DFT results

## Ca(OH)Cl·4H2O (space group P-1)
r²SCAN+rVV10 results
V_zz at the Ca nucleus: -2.58 ×10²¹ V/m²
asymmetry parameter of the electric field gradient at Ca: 0.91
Ca quadrupolar coupling constant C_Q (absolute value): 2.55 MHz
position of the highest-frequency peak in the calcium NQR spectrum: 0.497 MHz
V_zz at the Cl nucleus: 1.38 ×10²¹ V/m²
asymmetry parameter of the electric field gradient at Cl: 0.95

## C28H34N4 (space group P-1)
r²SCAN+rVV10 results
average net Bader charge per C atom: 0.14 e
average net Bader charge per H atom: 0.03 e
average net Bader charge per N atom: -1.19 e